Simulation summary

Holes in LiMgPO4 (Pnma) was studied in r2SCAN + spin-orbit coupling, where its Seebeck coefficient at 600 K (doping 1e+18 per cm³) equals 759 μV/K, its Seebeck coefficient at 600 K (doping 1e+19 per cm³) equals 561 μV/K, its Seebeck coefficient at 600 K (doping 1e+20 per cm³) equals 364 μV/K and its Seebeck coefficient at 600 K (doping 1e+21 per cm³) equals 183 μV/K. Mobile holes (h⁺) in Li₃PrSb₂ (P3̄m1) was studied in r2SCAN + spin-orbit coupling (remark: The undoped crystal's own electrons and holes change the coefficient by 10 μV/K or more up to 10¹⁹ per cm³ at 300 K, up to 10²⁰ at 600 K and up to 10²⁰ at 900 K, and the second set's often at heavier doping and lower temperature too. Those values, of which some even have their sign reversed, hang on the overlap, and on giving electrons and holes the same relaxation time. r2SCAN can close a real gap. In the DFT code and without spin-orbit coupling, HSE06 gives these bands a gap of 0.07 eV), where its Seebeck coefficient at 300 K (doping 1e+18 per cm³) equals -38 μV/K, its Seebeck coefficient at 300 K (doping 1e+19 per cm³) equals -29 μV/K, its Seebeck coefficient at 300 K (doping 1e+20 per cm³) equals 50 μV/K and its Seebeck coefficient at 300 K (doping 1e+21 per cm³) equals 22 μV/K. MnPdPt₂ (P4/mmm) was studied in r²SCAN, where its interband ε2 (0.5 eV) equals 40, its interband ε2 (0.75 eV) equals 33, its interband ε2 (1 eV) equals 33, its interband ε2 (1.25 eV) equals 32, its interband ε2 (1.5 eV) equals 30 and its interband ε2 (2 eV) equals 22. Within r²SCAN, the (131) surface of Sc2S3 (C2/m) (ending in Sc2S3 over Sc2S3, from the bulk band edges) is found to have a surface electron affinity of 4.44 eV. Within r2SCAN + spin-orbit coupling, holes in CaCuAs (P63/mmc) (remark: The undoped crystal's own electrons and holes change the coefficient by 10 μV/K or more up to 10¹⁹ per cm³ at 300 K, up to 10¹⁹ at 600 K and up to 10²⁰ at 900 K, and the second set's often at heavier doping and lower temperature too. Those values hang on the gap, and on giving electrons and holes the same relaxation time. r2SCAN usually makes a gap too narrow. HSE06 gives these bands a gap of 0.48 eV) is found to have a Seebeck coefficient at 300 K (doping 1e+18 per cm³) of 97 μV/K, a Seebeck coefficient at 300 K (doping 1e+19 per cm³) of 142 μV/K and a Seebeck coefficient at 300 K (doping 1e+20 per cm³) of 57 μV/K. Ca₂BiSbO₆ (R3) was studied in r²SCAN, where its electron Frohlich coupling equals 2.11, its electron polaron binding equals 137 meV, its electron polaron mass equals 1.0 m_e, its hole Frohlich coupling equals 4.08 and its hole polaron binding equals 273 meV. Within r2SCAN with HSE06 band edges, a H interstitial in monoclinic WO₃ (P2₁/c) (in the growth that favours it most) is found to have a formation energy with Fermi level in mid gap of -1.00 eV. TiNiCu2 (Pmmn) was studied in r²SCAN, where its volume equals 12.2 Å³ per atom. Within HSE, BaMn₂AsN₂ (P1̄) is found to have a theoretical least direct gap of 0.62 eV. Within r²SCAN, 99Ru Mössbauer spectroscopy of BaRuIn₃ (Pm3̄m) is found to have an isomer shift against Ru metal (Ru) of -0.46 mm/s and a quadrupole coupling (Ru) of 0.00 mm/s. Within r²SCAN, LiCuP₂N₄ (C222₁) is found to have a volume of 9.7 Å³ per atom. Within HSE, P on the S site complexed with the S vacancy in 2H-MoS₂ is found to have a binding energy (positive if they attract) (P_S(-1) + v_S(0) + h⁺ → P_S–v_S(0)) of 0.18 eV and a binding energy (positive if they attract) (P_S(-1) + v_S(0) → P_S–v_S(-1)) of 0.05 eV. The (010) surface of Bi4InS7 (Cm) (ending in Bi4InS7 over Bi4InS7) was studied in r2SCAN+rVV10, where its surface energy equals 0.41 J/m². NbCoRhZn (F-43m) was studied in r²SCAN, where its interband ε2 (0.5 eV) equals 49, its interband ε2 (0.75 eV) equals 36, its interband ε2 (1 eV) equals 21, its interband ε2 (1.25 eV) equals 25, its interband ε2 (1.5 eV) equals 24 and its interband ε2 (2 eV) equals 25. Within r2SCAN+rVV10 with HSE06 band edges, ScB₂(0001) on a WS₂(0001) substrate (remark: this method failed a lab check: a barrier's change between two metals on one substrate) is found to have an electron barrier of 0.53 eV and a hole barrier of 0.97 eV. Within r²SCAN, Y₂MnGaC (P4/mmm) is found to have a mean Bader basin volume (Y) of 15.9 Å³, a mean Bader basin volume (Mn) of 17.0 Å³, a mean Bader basin volume (Ga) of 31.5 Å³ and a mean Bader basin volume (C) of 15.5 Å³.